Calculated properties

We ran r²SCAN on tetragonal Sn$_{3}$Ni$_{12}$Ti (P4/mmm) and found that its permittivity at 633 nm (ε1) is -12 and its permittivity at 633 nm (ε2) is 25.
We ran r²SCAN on tetragonal Al$_{3}$Au$_{4}$MgSr$_{2}$ (P-4m2) and found that its permittivity at 633 nm (ε1) is -13 and its permittivity at 633 nm (ε2) is 15.
We ran r²SCAN on tetragonal CoSn$_{2}$ (cobalt distannide) (I4/mcm) and found that its permittivity at 633 nm (ε1) is 5.1 and its permittivity at 633 nm (ε2) is 23.
We ran r²SCAN on NbNiSb (Pnma) and found that its permittivity at 633 nm (ε1) is 4.0 and its permittivity at 633 nm (ε2) is 20.
We ran r²SCAN on tetragonal Ir$_{2}$MnNb (P4/mmm) and found that its permittivity at 633 nm (ε1) is 11 and its permittivity at 633 nm (ε2) is 33.
We ran r²SCAN on hexagonal CuPdRhMg$_{3}$Y$_{3}$ (P-6) and found that its permittivity at 633 nm (ε1) is -6.5 and its permittivity at 633 nm (ε2) is 16.
We ran r²SCAN on monoclinic Sc$_{6}$P$_{5}$ (C2/m) and found that its permittivity at 633 nm (ε1) is 12 and its permittivity at 633 nm (ε2) is 13.
When SrHgAl (Imm2) is calculated with r²SCAN, the permittivity at 633 nm (ε1) is 0.23 and the permittivity at 633 nm (ε2) is 26.
We ran r²SCAN on tetragonal InPd$_{2}$BaSb (P4/nmm) and found that its permittivity at 633 nm (ε1) is -6.7 and its permittivity at 633 nm (ε2) is 8.2.
We ran r²SCAN on hexagonal Cu$_{2}$Ni$_{3}$Ba (P6/mmm) and found that its permittivity at 633 nm (ε1) is -0.59 and its permittivity at 633 nm (ε2) is 22.
When cubic ReNb (Pm-3m) is calculated with r²SCAN, the permittivity at 633 nm (ε1) is -2.5 and the permittivity at 633 nm (ε2) is 30.
When Y3PdGa12 (P4/mmm) is calculated with r²SCAN, the permittivity at 633 nm (ε1) is -14 and the permittivity at 633 nm (ε2) is 31.
We ran r²SCAN on monoclinic IrNiGe$_{2}$ (P2$_{1}$/m) and found that its permittivity at 633 nm (ε1) is 6.9 and its permittivity at 633 nm (ε2) is 18.
We ran r²SCAN on SrRhGa4 (Cmcm) and found that its permittivity at 633 nm (ε1) is -13 and its permittivity at 633 nm (ε2) is 20.
We ran r²SCAN on orthorhombic Sn$_{2}$Hf (Fddd) and found that its permittivity at 633 nm (ε1) is 4.6 and its permittivity at 633 nm (ε2) is 23.
We ran r²SCAN on tetragonal Ni$_{4}$La$_{2}$Sb$_{3}$P (P-4m2) and found that its permittivity at 633 nm (ε1) is 2.4 and its permittivity at 633 nm (ε2) is 17.
When tetragonal Zn$_{2}$Cu$_{4}$La (I4/mmm) is calculated with r²SCAN, the permittivity at 633 nm (ε1) is -8.4 and the permittivity at 633 nm (ε2) is 21.
We ran r²SCAN on tetragonal Ga$_{3}$ZnRh$_{4}$La$_{2}$ (P-4m2) and found that its permittivity at 633 nm (ε1) is 1.1 and its permittivity at 633 nm (ε2) is 21.
We ran r²SCAN on orthorhombic Al$_{4}$Cu$_{2}$LaSi (Pmm2) and found that its permittivity at 633 nm (ε1) is 2.0 and its permittivity at 633 nm (ε2) is 23.
When hexagonal Tl$_{3}$Lu$_{5}$ (P6$_{3}$/mcm) is calculated with r²SCAN, the permittivity at 633 nm (ε1) is 0.16 and the permittivity at 633 nm (ε2) is 19.
When Ca2Ir4GeSi3 (P-4m2) is calculated with r²SCAN, the permittivity at 633 nm (ε1) is -4.4 and the permittivity at 633 nm (ε2) is 17.
When tetragonal ZnPtNi$_{2}$ (I4/mmm) is calculated with r²SCAN, the permittivity at 633 nm (ε1) is -13 and the permittivity at 633 nm (ε2) is 23.
We ran r²SCAN on SrMg2In3 (Cmcm) and found that its permittivity at 633 nm (ε1) is -14 and its permittivity at 633 nm (ε2) is 30.
We ran r²SCAN on tetragonal AlZn$_{3}$Ca$_{2}$Ge$_{4}$ (P-4m2) and found that its permittivity at 633 nm (ε1) is 14 and its permittivity at 633 nm (ε2) is 20.